* Ruddlesden-Popper Ba2SnO4 (I4/mmm): DFT (r2SCAN) net magnetic moment μ 0.00 μB/atom
* VNiPd (C2/m): DFT (r2SCAN) net magnetic moment μ 0.00 μB/atom
* CsRb2PuF6 (P21/c): DFT (r2SCAN) net magnetic moment μ 0.50 μB/atom
* YNi3Si2 (P6/mmm), on the lattice of YRh3Si2: AM05 net magnetic moment μ 0.00 μB/atom
* Mn2Rh3Bi (P-3m1): TM net magnetic moment μ 1.63 μB/atom
* HgVSe2 (P63/mmc): r2SCAN+rVV10 net magnetic moment μ 0.00 μB/atom
* LiZr2N3 (Cmcm): hybrid DFT (HSE06) net magnetic moment μ 0.00 μB/atom
* Rb2Y2PuS6 (C2/m): r2SCAN+rVV10 net magnetic moment μ 0.00 μB/atom
* Na2MgSi (P63/mmc): DFT (r2SCAN) net magnetic moment μ 0.00 μB/atom
* Ni2CuGaAl2 (P-3m1): DFT (r2SCAN) net magnetic moment μ 0.00 μB/atom
* NiAgZnBi2 (R3m): r2SCAN+rVV10 net magnetic moment μ 0.00 μB/atom
* NdHfAl2 (P63/mmc): DFT (r2SCAN) (remark: 4f moments left out; the magnetic order is undecided) net magnetic moment μ 0.08 μB/atom
* Li3Mn4O8 (C2/m): r2SCAN+U net magnetic moment μ 0.07 μB/atom
* CaLa2Si2S2 (R-3m): DFT (r2SCAN) net magnetic moment μ 0.00 μB/atom
* MgAl2N2 (P63/mmc): DFT (r2SCAN) net magnetic moment μ 0.00 μB/atom
* RbDyO2 (R-3m): hybrid DFT (HSE06) net magnetic moment μ 1.25 μB/atom
* MgIn2SiN4 (P21/m): DFT (r2SCAN) net magnetic moment μ 0.00 μB/atom
* Ac2Zr2TaNbO12 (P2): PBE0 net magnetic moment μ 0.00 μB/atom
* Sr2LaAgF8 (I4/mmm): DFT (r2SCAN) net magnetic moment μ 0.00 μB/atom
* Co3Al3Si (R-3m): hybrid DFT (HSE06) net magnetic moment μ 0.24 μB/atom
* FeSbO2 (R-3m): r2SCAN+U net magnetic moment μ 0.00 μB/atom
* CsNpVBr6 (P312): r2SCAN+U net magnetic moment μ 0.78 μB/atom
* Cu3Ga2RhO6 (P63/mcm): r2SCAN+U net magnetic moment μ 0.00 μB/atom
* Na3Ca2OsO6 (C2/m): DFT (r2SCAN) net magnetic moment μ 0.00 μB/atom